DFT results

r2SCAN+rVV10 with dielectric-dependent hybrid r2SCAN band edges predicts that InGaAs2 (001) (P-4m2) [zincblende (100)] covered by BeTe (100) (F-43m), lattice match 4 (remark: not checked against measurements) has a valence offset (film less substrate) of -0.26 eV and a conduction offset (film less substrate) of 1.87 eV.

r2SCAN+rVV10 gives C26H24Cl2CoN8O10S2 (P-1, no. 2) a field gradient Vzz (Co) of -15.9 ×10²¹ V/m², a field gradient's asymmetry (Co) of 0.61, a quadrupole coupling size (Co) of 161 MHz, a highest NQR line (Co) of 33.2 MHz, a field gradient Vzz (S) of 14.9 ×10²¹ V/m² and a field gradient's asymmetry (S) of 0.48.

r2SCAN+rVV10 shifted to the HSE06 gap predicts that Cu1 Gd1 Ra1 Se3 (Cmcm, no. 63) has a calculated onset above band gap of 0.70 eV, an onset of direct absorption at 10 per μm of 3.21 eV, a direct absorption at 589 nm of 0.00 per μm and an efficiency of an ideal solar cell 0.5 μm thick by direct absorption of 8.1 %.

r2SCAN+U gives InVF6 (P-31c) an elastic constant (C11) of 58.2 GPa, an elastic constant (C12) of 17.1 GPa, an elastic constant (C13) of 33.5 GPa, an elastic constant (C33) of 101 GPa, an elastic constant (C44) of 52.3 GPa and an elastic constant (C15) of -6.2 GPa.